{"compound": "triclinic TlCoMnCl6", "space_group": "P1", "method": "r²SCAN+U+rVV10", "electron effective mass [electron masses]": 2.10}
{"compound": "tetragonal MgCdSn2P4", "space_group": "I-4", "method": "r²SCAN+rVV10", "electron effective mass [electron masses]": 0.14}